Simulation summary

TlCuRhBr6 (space group C2) by r²SCAN+rVV10 shifted to the HSE06 gap -> calculated onset–gap separation (E_onset − E_gap) 0.04 eV, direct optical absorption onset E_onset at 10 μm⁻¹ 1.47 eV, linear absorption coefficient (direct transitions, 589 nm) 8.5 per μm, limiting efficiency of a 0.5-micrometre-thick solar cell based on the direct absorption spectrum 31.7 %
CsHgPuSe3 (space group Cmcm) by r²SCAN+rVV10 shifted to the HSE06 gap -> calculated onset–gap separation (E_onset − E_gap) 0.13 eV, direct optical absorption onset E_onset at 10 μm⁻¹ 2.26 eV, linear absorption coefficient (direct transitions, 589 nm) 1.5 per μm, limiting efficiency of a 0.5-micrometre-thick solar cell based on the direct absorption spectrum 22.6 %
CaCo3V4O12 (space group P1) by r²SCAN+U shifted to the HSE06 gap -> calculated onset–gap separation (E_onset − E_gap) 0.17 eV, direct optical absorption onset E_onset at 10 μm⁻¹ 2.59 eV, linear absorption coefficient (direct transitions, 589 nm) 0.00 per μm, limiting efficiency of a 0.5-micrometre-thick solar cell based on the direct absorption spectrum 13.7 %
Na₂LaCeTi₄O₁₂ (space group C2, #5) by r²SCAN+U shifted to the HSE06 gap -> calculated onset–gap separation (E_onset − E_gap) 0.10 eV, direct optical absorption onset E_onset at 10 μm⁻¹ 4.50 eV, linear absorption coefficient (direct transitions, 589 nm) 0.00 per μm, limiting efficiency of a 0.5-micrometre-thick solar cell based on the direct absorption spectrum 15.3 %
KLi₂Sb₃S₆ (space group C2/m, #12) by r²SCAN shifted to the HSE06 gap -> calculated onset–gap separation (E_onset − E_gap) 0.78 eV, direct optical absorption onset E_onset at 10 μm⁻¹ 2.36 eV, linear absorption coefficient (direct transitions, 589 nm) 2.3 per μm, limiting efficiency of a 0.5-micrometre-thick solar cell based on the direct absorption spectrum 15.8 %
K₂Cu₂USe₄ (space group C2/m, #12) by r²SCAN+rVV10 shifted to the HSE06 gap -> calculated onset–gap separation (E_onset − E_gap) 0.29 eV, direct optical absorption onset E_onset at 10 μm⁻¹ 2.38 eV, linear absorption coefficient (direct transitions, 589 nm) 3.0 per μm, limiting efficiency of a 0.5-micrometre-thick solar cell based on the direct absorption spectrum 20.6 %
Rb3Ba2UTe6 (space group C2/m) by r²SCAN+rVV10 shifted to the HSE06 gap -> calculated onset–gap separation (E_onset − E_gap) 0.06 eV, direct optical absorption onset E_onset at 10 μm⁻¹ 1.77 eV, linear absorption coefficient (direct transitions, 589 nm) 11 per μm, limiting efficiency of a 0.5-micrometre-thick solar cell based on the direct absorption spectrum 31.0 %
Bi5Al3Cl12 (space group R-3c) by r²SCAN shifted to the HSE06 gap + spin-orbit coupling -> calculated onset–gap separation (E_onset − E_gap) 0.01 eV, direct optical absorption onset E_onset at 10 μm⁻¹ 2.91 eV, linear absorption coefficient (direct transitions, 589 nm) 8.5 per μm, limiting efficiency of a 0.5-micrometre-thick solar cell based on the direct absorption spectrum 13.4 %
C₉H₁₀N₄O₂S (space group P-1, #2) by r²SCAN+rVV10 shifted to the HSE06 gap -> calculated onset–gap separation (E_onset − E_gap) 0.03 eV, direct optical absorption onset E_onset at 10 μm⁻¹ 2.32 eV, linear absorption coefficient (direct transitions, 589 nm) 0.00 per μm, limiting efficiency of a 0.5-micrometre-thick solar cell based on the direct absorption spectrum 19.7 %
CsPdHCl₆ (space group P-1, #2) by r²SCAN+rVV10 shifted to the HSE06 gap -> calculated onset–gap separation (E_onset − E_gap) 0.07 eV, direct optical absorption onset E_onset at 10 μm⁻¹ 2.46 eV, linear absorption coefficient (direct transitions, 589 nm) 0.00 per μm, limiting efficiency of a 0.5-micrometre-thick solar cell based on the direct absorption spectrum 15.6 %
CsAuP (space group Cmce, #64) by r²SCAN+rVV10 shifted to the HSE06 gap -> calculated onset–gap separation (E_onset − E_gap) 0.57 eV, direct optical absorption onset E_onset at 10 μm⁻¹ 2.21 eV, linear absorption coefficient (direct transitions, 589 nm) 4.2 per μm, limiting efficiency of a 0.5-micrometre-thick solar cell based on the direct absorption spectrum 15.0 %
Pb₂InPuBr₈ (space group P2/m, #10) by r²SCAN+rVV10 shifted to the HSE06 gap -> calculated onset–gap separation (E_onset − E_gap) 0.27 eV, direct optical absorption onset E_onset at 10 μm⁻¹ 4.20 eV, linear absorption coefficient (direct transitions, 589 nm) 0.00 per μm, limiting efficiency of a 0.5-micrometre-thick solar cell based on the direct absorption spectrum 6.4 %